Simulation summary

With r²SCAN, we obtain for B1 C1 Co2 Y1 [Cmcm] a convex hull distance ΔE_hull of 162 meV atom⁻¹, a cohesive energy per atom of 5.73 eV/atom, a DOS at the Fermi level of 0.56 per eV per atom, a Sommerfeld parameter γ from the bare DOS at EF of 6.60 mJ/(mol K²) and a density of 6.71 g/cc.
Calculations on CaRh3GaGe [P-6m2] with r²SCAN yield a convex hull distance ΔE_hull of 4 meV atom⁻¹, a cohesive energy per atom of 4.92 eV/atom, a DOS at the Fermi level of 0.46 per eV per atom, a Sommerfeld parameter γ from the bare DOS at EF of 6.48 mJ/(mol K²) and a density of 7.95 g/cc.
Calculations on Pd14 Pt1 Te1 [Amm2] with r²SCAN yield a convex hull distance ΔE_hull of 46 meV atom⁻¹, a cohesive energy per atom of 4.12 eV/atom, a DOS at the Fermi level of 1.32 per eV per atom, a Sommerfeld parameter γ from the bare DOS at EF of 49.6 mJ/(mol K²), a density of 12.25 g/cc and a ΔHf (incl. SOC) of -0.038 eV/atom.
Calculations on Ca1 Hf4 S8 [R-3m] with r²SCAN yield a convex hull distance ΔE_hull of 0.0 meV atom⁻¹, a cohesive energy per atom of 5.84 eV/atom, a DOS at the Fermi level of 0.31 per eV per atom, a Sommerfeld parameter γ from the bare DOS at EF of 9.6 mJ/(mol K²), a density of 5.58 g/cc and a ΔHf (incl. SOC) of -1.900 eV/atom.
Calculations on Ir1 La2 O2 P2 Zr1 [P-4m2] with r²SCAN yield a convex hull distance ΔE_hull of 96 meV atom⁻¹, a cohesive energy per atom of 6.45 eV/atom, a DOS at the Fermi level of 0.18 per eV per atom, a Sommerfeld parameter γ from the bare DOS at EF of 3.44 mJ/(mol K²), a density of 7.24 g/cc and a ΔHf (incl. SOC) of -2.304 eV/atom.
With r²SCAN, we obtain for Zr3Rh2Ir [Cmmm] a convex hull distance ΔE_hull of 95 meV atom⁻¹, a cohesive energy per atom of 6.67 eV/atom, a DOS at the Fermi level of 0.89 per eV per atom, a Sommerfeld parameter γ from the bare DOS at EF of 12.60 mJ/(mol K²), a density of 10.49 g/cc and a ΔHf (incl. SOC) of -0.822 eV/atom.
Calculations on Ru1 Ti5 [P63/mmc] with r²SCAN yield a convex hull distance ΔE_hull of 119 meV atom⁻¹, a cohesive energy per atom of 5.12 eV/atom, a DOS at the Fermi level of 1.02 per eV per atom, a Sommerfeld parameter γ from the bare DOS at EF of 14.46 mJ/(mol K²) and a density of 5.62 g/cc.
Calculations on Ga2 Mg3 Zn4 [C2/m] with r²SCAN yield a convex hull distance ΔE_hull of 52 meV atom⁻¹, a cohesive energy per atom of 1.96 eV/atom, a DOS at the Fermi level of 0.28 per eV per atom, a Sommerfeld parameter γ from the bare DOS at EF of 5.85 mJ/(mol K²) and a density of 5.10 g/cc.
Calculations on BaSrSi2 [Amm2] with r²SCAN yield a convex hull distance ΔE_hull of 12 meV atom⁻¹, a cohesive energy per atom of 3.82 eV/atom, a DOS at the Fermi level of 0.27 per eV per atom, a Sommerfeld parameter γ from the bare DOS at EF of 2.56 mJ/(mol K²) and a density of 3.91 g/cc.
Calculations on Ba1 Mn2 O11 Ru4 [C2/c] with r2SCAN+U yield a convex hull distance ΔE_hull of 4 meV atom⁻¹, a DOS at the Fermi level of 0.29 per eV per atom, a Sommerfeld parameter γ from the bare DOS at EF of 12.6 mJ/(mol K²) and a density of 6.64 g/cc.
Calculations on Ac1 Ni1 Sb1 [P63/mmc] with r2SCAN+rVV10 yield a convex hull distance ΔE_hull of 88 meV atom⁻¹, a cohesive energy per atom of 4.76 eV/atom, a DOS at the Fermi level of 0.33 per eV per atom, a Sommerfeld parameter γ from the bare DOS at EF of 2.34 mJ/(mol K²), a density of 8.89 g/cc and a ΔHf (incl. SOC) of -0.911 eV/atom.
With r²SCAN, we obtain for Al2 C1 V6 [Immm] a convex hull distance ΔE_hull of 90 meV atom⁻¹, a cohesive energy per atom of 5.07 eV/atom, a DOS at the Fermi level of 0.40 per eV per atom, a Sommerfeld parameter γ from the bare DOS at EF of 8.46 mJ/(mol K²) and a density of 5.28 g/cc.
Calculations on C6 Cs1 [P63/mmc] with r²SCAN yield a convex hull distance ΔE_hull of 5 meV atom⁻¹, a cohesive energy per atom of 6.70 eV/atom, a DOS at the Fermi level of 0.22 per eV per atom, a Sommerfeld parameter γ from the bare DOS at EF of 3.64 mJ/(mol K²) and a density of 3.58 g/cc.
With r²SCAN, we obtain for Ga2 Mn1 Ni1 [P4/mmm] a convex hull distance ΔE_hull of 62 meV atom⁻¹, a cohesive energy per atom of 3.68 eV/atom, a DOS at the Fermi level of 0.44 per eV per atom, a Sommerfeld parameter γ from the bare DOS at EF of 4.16 mJ/(mol K²) and a density of 8.14 g/cc.
With r²SCAN, we obtain for Ti1 Zn13 [C2/m] a convex hull distance ΔE_hull of 66 meV atom⁻¹, a cohesive energy per atom of 1.72 eV/atom, a DOS at the Fermi level of 0.32 per eV per atom, a Sommerfeld parameter γ from the bare DOS at EF of 10.6 mJ/(mol K²) and a density of 7.07 g/cc.
Calculations on Ag2 Pd3 Pt1 [P21/m] with r²SCAN yield a convex hull distance ΔE_hull of 36 meV atom⁻¹, a cohesive energy per atom of 3.99 eV/atom, a DOS at the Fermi level of 0.93 per eV per atom, a Sommerfeld parameter γ from the bare DOS at EF of 13.14 mJ/(mol K²), a density of 12.9 g/cc and a ΔHf (incl. SOC) of -0.031 eV/atom.
With r²SCAN, we obtain for Ca5 Ga2 N4 [Cmce] a convex hull distance ΔE_hull of 0.0 meV atom⁻¹, a cohesive energy per atom of 4.14 eV/atom, a DOS at the Fermi level of 0.22 per eV per atom, a Sommerfeld parameter γ from the bare DOS at EF of 5.6 mJ/(mol K²) and a density of 3.43 g/cc. Experiment gives Ca5 Ga2 N4 (phase not stated) a density of 3.42 g/cm³ (orthorhombic, X-ray density).
With r²SCAN, we obtain for Ca6 Cu1 Pd5 [Immm] a convex hull distance ΔE_hull of 48 meV atom⁻¹, a cohesive energy per atom of 3.64 eV/atom, a DOS at the Fermi level of 0.26 per eV per atom, a Sommerfeld parameter γ from the bare DOS at EF of 7.4 mJ/(mol K²) and a density of 5.36 g/cc.
Calculations on TaMnGaC [P63mc] with r²SCAN yield a convex hull distance ΔE_hull of 141 meV atom⁻¹, a cohesive energy per atom of 5.73 eV/atom, a DOS at the Fermi level of 0.21 per eV per atom, a Sommerfeld parameter γ from the bare DOS at EF of 2.00 mJ/(mol K²), a density of 9.96 g/cc and a ΔHf (incl. SOC) of -0.320 eV/atom.
Calculations on NdRuSi2 [P21/m] with r²SCAN yield a convex hull distance ΔE_hull of 0.0 meV atom⁻¹, a DOS at the Fermi level of 0.39 per eV per atom, a Sommerfeld parameter γ from the bare DOS at EF of 3.64 mJ/(mol K²) and a density of 6.77 g/cc.
With r²SCAN, we obtain for In1 Mo1 Rh6 [P4/mmm] a convex hull distance ΔE_hull of 0.0 meV atom⁻¹, a cohesive energy per atom of 5.35 eV/atom, a DOS at the Fermi level of 0.67 per eV per atom, a Sommerfeld parameter γ from the bare DOS at EF of 12.64 mJ/(mol K²) and a density of 11.81 g/cc.
With r²SCAN, we obtain for Ag1 La4 [I4/mmm] a convex hull distance ΔE_hull of 0.0 meV atom⁻¹, a cohesive energy per atom of 3.85 eV/atom, a DOS at the Fermi level of 0.85 per eV per atom, a Sommerfeld parameter γ from the bare DOS at EF of 10.00 mJ/(mol K²) and a density of 6.42 g/cc.
With r²SCAN, we obtain for N8 Zr7 [P-1] a convex hull distance ΔE_hull of 3 meV atom⁻¹, a cohesive energy per atom of 7.09 eV/atom, a DOS at the Fermi level of 0.23 per eV per atom, a Sommerfeld parameter γ from the bare DOS at EF of 8.1 mJ/(mol K²) and a density of 6.57 g/cc.
Calculations on Al1 Ga3 Pt4 [R3] with r²SCAN yield a convex hull distance ΔE_hull of 27 meV atom⁻¹, a cohesive energy per atom of 5.14 eV/atom, a DOS at the Fermi level of 0.20 per eV per atom, a Sommerfeld parameter γ from the bare DOS at EF of 3.76 mJ/(mol K²), a density of 14.28 g/cc and a ΔHf (incl. SOC) of -0.747 eV/atom.